Computed values

compound, symmetry, functional, result
Ni₉O₁₀, P1̄, r2SCAN+U, rms displacement along one axis at 0 K (Ni) 0.037 Å; rms displacement along one axis at 0 K (O) 0.052 Å
SrYAgTe₂Se, Cmcm, r2SCAN+rVV10, rms displacement along one axis at 0 K (Ag) 0.047 Å; rms displacement along one axis at 0 K (Sr) 0.048 Å; rms displacement along one axis at 0 K (Y) 0.042 Å; rms displacement along one axis at 0 K (Te) 0.039 Å; rms displacement along one axis at 0 K (Se) 0.043 Å
magnesium orthogermanate (Mg₂GeO₄), Imma, r2SCAN, rms displacement along one axis at 0 K (Mg) 0.048 Å; rms displacement along one axis at 0 K (Ge) 0.033 Å; rms displacement along one axis at 0 K (O) 0.050 Å
strontium chlorovanadate (Sr₅V₃O₁₂Cl), P6₃/m, r2SCAN, rms displacement along one axis at 0 K (Sr) 0.043 Å; rms displacement along one axis at 0 K (V) 0.040 Å; rms displacement along one axis at 0 K (O) 0.066 Å; rms displacement along one axis at 0 K (Cl) 0.062 Å
BaMgAsF, P4/nmm, r2SCAN, rms displacement along one axis at 0 K (Ba) 0.039 Å; rms displacement along one axis at 0 K (Mg) 0.057 Å; rms displacement along one axis at 0 K (As) 0.043 Å; rms displacement along one axis at 0 K (F) 0.066 Å